| formula | symmetry | system | method | remark | result | measured |
|---|---|---|---|---|---|---|
| a-ZnSiSnOx (Zn:Si:Sn = 56:30:14) | - | - | r2SCAN+rVV10 | a learned potential made the glass | mean Born charge (O) -1.86 e; mean Born charge (Si) 3.21 e; mean Born charge (Sn) 3.79 e; mean Born charge (Zn) 2.12 e | - |
| PtCu8 | I4/mmm | - | DFT (r2SCAN) | - | bulk modulus 176 GPa | - |
| orthorhombic copper thiophosphate (Cu3PS4) | Pmn21 | substitutional Li impurity at the Cu site (LiCu), 2a site (0, 0.15, 0), most favorable growth conditions for the defect | r2SCAN with HSE06 band edges | further charges may be stable | formation energy with Fermi level in mid gap 0.03 eV | - |
| HoIr | Pm-3m | - | BEEF-vdW | - | energy of formation -0.89 eV per atom | formation enthalpy = -161 kJ/mol (298 K, high temperature calorimetry) |
| amorphous aluminum lanthanum titanium oxide (La/(Al+La+Ti) = 0.16, Ti/(Al+La+Ti) = 0.08) | - | - | r2SCAN+rVV10 | a learned potential made the glass | Cahill-Pohl minimum thermal conductivity at 300 K 1.2 W/(m K); Cahill-Pohl minimum thermal conductivity at high temperature 1.4 W/(m K); longitudinal speed of sound 6.51 km/s; transverse speed of sound 3.50 km/s | - |
| tetragonal neptunium tetrabromide (NpBr4) | I41/amd | (100) biaxial strain, ε = +2.25% | PBEsol+U | - | net moment 0.60 μB per atom | - |
| trigonal CsCr(SO4)2 | P-3 | - | r2SCAN+U | - | hole mass (in the ab plane) 10 m_e | - |
| trigonal MgRh3Al2 | P-3m1 | - | DFT (r2SCAN) | - | reflectance (450 nm) 51 %; reflectance (550 nm) 52 %; reflectance (633 nm) 55 %; reflectance (650 nm) 55 % | - |
| hexagonal Fr2OsO3 | P63/mmc | - | hybrid DFT (HSE06) | - | sizes of the largest moments within atomic spheres (Os) 0.72 μB; sizes of the largest moments within atomic spheres (O) 0.18 μB | - |
| monoclinic Cu2HgSiTe3Se | Cm | substitutional Cr impurity at the Cu site (CrCu), under the most favorable growth conditions for the defect | r2SCAN+rVV10 with HSE06 band edges | further charges may be stable | formation energy with Fermi level at valence band top (charge +1) 1.17 eV; formation energy with Fermi level at valence band top (charge 0) 1.64 eV | - |
| C20H17O2P | Cc | - | r2SCAN+rVV10 | - | electron mass (along c) 1.8 m_e; electron mass (along b) 36 m_e | - |
| Y6MnSi2S14 | P3 | - | DFT (r2SCAN) | - | shear modulus 35.9 GPa; Young's modulus 92.2 GPa; Poisson ratio 0.29; density 3.80 g/cm³; hydrostatic bulk modulus 71.4 GPa; universal anisotropy index 0.73 | - |